DFT results

[r2SCAN] tetragonal GdLaO2 [I41/amd]: unit cell volume (Z = 4) = 252.6 Å³
[r2SCAN] orthorhombic InAuNb8 [Cmmm]: unit cell volume = 365.8 Å³, number of atoms in the cell = 20, volume per atom = 18.29 Å³
[r2SCAN] tetragonal Tl3H2F [I4/mmm]: unit cell volume = 266.5 Å³, number of formula units Z = 2
[PBEsol] rhombohedral Ga2Ge7 [R-3m]: unit cell volume (hexagonal axes) = 1215 Å³, number of formula units Z = 6
[r²SCANh] rhombohedral Ga4HgSb4Te [R3m]: unit cell volume (hexagonal axes) = 893.1 Å³, number of atoms in the cell = 30, volume per atom = 29.77 Å³
[optB86b-vdW] tetragonal Ni2LaSi2 [I4/mmm]: unit cell volume (Z = 2) = 162.0 Å³
[PET-MAD-S 1.6 (machine-learned potential)] tetragonal LiBGeO4 [I-4]: unit cell volume = 139.7 Å³, number of formula units Z = 2, volume per atom = 9.978 Å³
[PBEsol] cubic SnCuCo2 [Fm-3m]: unit cell volume = 201.0 Å³, number of formula units Z = 4
[HSE06] tetragonal Ba2AsH [P4/nmm]: unit cell volume = 229.2 Å³, number of formula units Z = 2, volume per atom = 28.64 Å³
[r²SCAN+rVV10] triclinic Cr2Li2O7 [P-1]: unit cell volume = 282.3 Å³, number of formula units Z = 2
[MACE-MPA-0 (machine-learned potential)] B2 FeCo [Pm-3m]: unit cell volume (Z = 1) = 23.32 Å³
[PBEsol] trigonal Cd3S2Se [P3m1]: unit cell volume (Z = 2) = 310.9 Å³